DFT results

crystal; space group; case; theory; remark; result
Cu2AlBSe4; I-4, #82; -; WC; -; hole mass (harmonic mean over directions) 0.394 m_e
TiPd3Au4; Immm, #71; -; r²SCAN; -; formation energy -0.35 eV per atom
LuHO; F-43m, #216; -; r²SCAN; -; "density 9.37 g/cm³; energy above competing phases -21 meV/atom; cohesive energy 5.64 eV/atom"
ordered HfS0.5Se1.5; Pmn21, #31; 2D form, layer count 1; HSE06+D3; -; cleavage energy 0.23 J/m²
Ir2ZnGa2; P4/mbm, #127; -; r²SCAN; -; "unscreened plasma energy of free electrons 5.32 eV; least unscreened plasma energy over polarisations 4.70 eV; lowest plasmon 18.62 eV; plasmonic quality −ε1/ε2 at 633 nm 0.32; sunlight absorbed by an opaque piece 42 %"
TaPd6Pt; I4/mmm; -; r²SCAN; -; field gradient's asymmetry (Ta) 0.00
Y3MgAu3In2; Amm2, #38; -; r²SCAN; -; "mean Bader charge (Y) 1.72 e; mean Bader charge (Mg) 1.48 e; mean Bader charge (Au) -2.09 e; mean Bader charge (In) -0.18 e"
RbBi(SCN)4; P21212; -; r²SCAN; signs depend on the cell's orientation; "ions' part of the Pockels coefficient (r63) -7.10 pm/V; ions' part of the Pockels coefficient (r52) -6.19 pm/V; ions' part of the Pockels coefficient (r41) -2.17 pm/V"
CaAg2GeS4; I222, #23; -; r2SCAN + spin-orbit coupling; -; "valence spin splitting 0.00 meV; valence spin splitting coefficient α 0.05 eV Å; conduction spin splitting 0.00 meV"
YHfCu4; P4/mmm, #123; -; r²SCAN; -; "interband ε2 (3 eV) 12; interband ε2 (5 eV) 11"
AuCu5; Cmmm, #65; (100) facet, slab thickness = 3.7 Å; r2SCAN+SOC; -; surface energy 1.60 J/m²
CrZrO4; P1, #1; -; r2SCAN+U; -; "elastic constant (C44) 90.3 GPa; elastic constant (C55) 62.5 GPa; elastic constant (C66) 110 GPa; elastic constant (C14) 0.9 GPa; elastic constant (C15) 4.9 GPa; elastic constant (C16) 1.1 GPa"
LaN2; C2/c; -; r²SCAN; -; resistivity at 300 K 25.2 μΩ cm
ReMnB2; Amm2; -; r²SCAN; -; "spin polarisation of the current, negative for the minority spin 0.00 %; lowest plasma frequency of any direction 3.80 eV; highest plasma frequency of any direction 4.01 eV; resistivity times mean free path 13.6 10⁻¹⁶ Ω m²; resistivity times mean free path, along the best axis 13.4 10⁻¹⁶ Ω m²; resistivity times mean free path, along the worst axis 13.8 10⁻¹⁶ Ω m²"
orthorhombic Fe3B; -; 300 K; r²SCAN; -; "frequency below which heat is carried (50%) 97 cm-1; frequency below which heat is carried (90%) 204 cm-1"
amorphous SiO0.4N1.07; -; -; r2SCAN+rVV10; a learned potential made the glass; "mean Born charge (N) -2.34 e; mean Born charge (O) -1.95 e; mean Born charge (Si) 3.27 e"
NaPb2BiBr8; P2/m, #10; -; r2SCAN+rVV10; -; "electron mass (at 18° from [10−1]) 0.63 m_e; electron mass (at 21° from [101]) 0.92 m_e; electron mass (along b) 6.1 m_e"
CuRhF6; R-3; -; r2SCAN shifted to the HSE06 gap; -; "refractive index at long wavelengths 3.60; electronic permittivity 13.0; refractive index at 589 nm 0.19; birefringence at long wavelengths 0.484; birefringence at 589 nm 0.092; onset of direct absorption at 1 per μm 1.09 eV"
CaAgAl; P-6m2, #187; -; r²SCAN; -; calculated band gap 0.00 eV
K2Cd3Ge2S8; C2, #5; -; r2SCAN+rVV10; -; "energy above hull 21 meV/atom; cohesive energy 3.41 eV/atom; density 3.65 g/cm³"
CaLa2Rh; R-3m, #166; -; r²SCAN; -; density 4.74 g/cm³
Ti3O5(OH)2; C2/m, #12; conduction electrons; r2SCAN + spin-orbit coupling; -; "Seebeck coefficient at 600 K (doping 1e+18 per cm³) -742 μV/K; Seebeck coefficient at 600 K (doping 1e+19 per cm³) -544 μV/K; Seebeck coefficient at 600 K (doping 1e+20 per cm³) -345 μV/K; Seebeck coefficient at 600 K (doping 1e+21 per cm³) -146 μV/K"
FeNiZn2; P4/mmm, #123; -; r²SCAN; -; "width of hyperbolic range 0.00 eV; mean interband ε2 from 800 to 2500 nm 28"
Ba2Pd3P3; Immm; -; r²SCAN; -; resistivity times mean free path along worst axis 40.7 ×10⁻¹⁶ Ω m²
TiO2(100) [P42/mnm]/trigonal GeO2(10-11) junction; -; -; r2SCAN+rVV10 with HSE06 band edges; -; "valence offset (film less substrate) 1.30 eV; conduction offset (film less substrate) -0.75 eV"
ordered Ba0.5Ca0.5Ga; Cmcm, #63; -; r²SCAN; -; "unscreened plasma energy of free electrons 1.55 eV; least unscreened plasma energy over polarisations 1.05 eV; lowest plasmon 9.87 eV; sunlight absorbed by an opaque piece 51 %; daylight through a 10 nm film 26 %; width of hyperbolic range 0.00 eV"
FeCo7; Fm-3m; -; r²SCAN; -; "density 8.87 g/cm³; cohesive energy 4.73 eV/atom; states at Fermi level 0.60 per eV per atom"
ZrSi2C3; Imm2, #44; under uniaxial strain of -1.5% in the [010] direction; PET-OMAD-S (machine-learned potential); -; lowest optical phonon at the zone centre (negative if imaginary) 175.0 cm⁻¹
La4GeSb; P21/m, #11; -; r²SCAN; -; "electrons per atom (filled shells, La 5d) 2.1; band centre from the Fermi level (filled shells, La 5d) -1.39 eV; electrons per atom (filled shells, La 4f) 0.1; band centre from the Fermi level (filled shells, La 4f) -1.17 eV; electrons per atom (filled shells, Ge 4s) 1.4; band centre from the Fermi level (filled shells, Ge 4s) -7.72 eV"
SrScGa2; P4/mmm; -; r²SCAN; -; "plasma frequency 4.47 eV; rms Fermi velocity 6.08 ×10⁵ m/s; resistivity times mean free path 15.9 ×10⁻¹⁶ Ω m²; lowest plasma frequency 3.48 eV; highest plasma frequency 4.89 eV; resistivity times mean free path along best axis 13.4 ×10⁻¹⁶ Ω m²"
MgHf2Ni9; P4/mmm, #123; -; r²SCAN; -; "elastic constant (C11) 267 GPa; elastic constant (C12) 140 GPa; elastic constant (C13) 137 GPa; elastic constant (C33) 259 GPa; elastic constant (C44) 118 GPa; elastic constant (C66) 118 GPa"
La2PbAt2; P-3m1, #164; -; r2SCAN+rVV10; -; "electron density of states mass 1.1 m_e; effective density of conduction states at 300 K 3e+19 per cm³; distance to the next conduction band 1.25 eV; hole mass 1.5 m_e; hole density of states mass 2.7 m_e; effective density of valence states at 300 K 1.1e+20 per cm³"